Computed values

compound  symmetry  method  result
Bi2MgMnO6  No. 146  DFT-r2SCAN  cell volume V (hexagonal axes, Z = 3) 357.6 Å³; volume per atom 11.92 Å³
HfO4W  No. 7  DFT-PBE  cell volume V (Z = 2) 133.7 Å³
NbSiTa  No. 139  DFT-HSE06  cell volume V (Z = 4) 198.7 Å³; volume per atom 16.56 Å³
Heusler Co2MnTi  -  DFT-r2SCAN  cell volume V 200.0 Å³; number of formula units Z 4
cinnabar-type mercuric selenide  -  r2SCAN+rVV10  cell volume V 156.7 Å³; number of formula units Z 3
Ge3Si2Sn  No. 156  DFT-PBEsol  cell volume V (Z = 1) 141.9 Å³; volume per atom 23.65 Å³
tetrairon mononitride  No. 215  MACE-MPA-0 (machine-learned potential)  cell volume V (5 atoms) 54.60 Å³
MoTa2W  No. 225  DFT-HSE06  cell volume V 266.0 Å³; number of formula units Z 4